Simulation summary

PrAg₂Si₂ (#139)
functional: linear response in r2SCAN
electron-phonon coupling λ in r2SCAN, with any correction for spin-orbit coupling: 0.24